Computed values

Task: estimate the r²SCAN with hybrid band edges result for a GaN channel with a Zr$_{0.8}$Ca$_{0.2}$O$_{1.8}$ dielectric (remark: a learned potential made the glass; this method failed a lab check: barrier for electrons).
Answer: electron barrier 1.526 eV

Task: estimate the r²SCAN result for Cs$_{2}$SnCl$_{5}$I (I4mm, tetragonal) (cell parameters taken from Cs$_{2}$GeCl$_{5}$I).
Answer: lowest optical phonon at the zone centre (negative if imaginary) 37.09 cm⁻¹, mean electronic relative permittivity 3.061 and long-wavelength refractive index (mean over directions) 1.750